Simulation summary

| Formula | Symmetry | Method | Mobility of holes at 600 K by AMSET [cm²/(V s)] | Peak power factor with holes at 600 K by AMSET [μW/(cm K²)] | Seebeck coefficient with 10¹⁹ holes per cm³ at 600 K by AMSET [μV/K] | Peak figure of merit with holes at 600 K for an assumed lattice | Mobility of holes at 600 K by AMSET along the second-best axis [cm²/(V s)] | Rate at which polar phonons scatter holes in the pure crystal at 600 K [per ps] |
|---|---|---|---|---|---|---|---|---|
| CuMgAuSiTe4 | I-4 | AMSET without the carriers' screening of phonons (r2SCAN's bands fitted to HSE06's, with spin-orbit coupling) | 65 | 21.7 | 348 | 0.75 | 64 | 50.3 |
| ZrGeO3 | R-3 | AMSET without the carriers' screening of phonons (r2SCAN's bands fitted to HSE06's, with spin-orbit coupling) | 9 | 2.0 | 303 | 0.11 | 11 | 236.8 |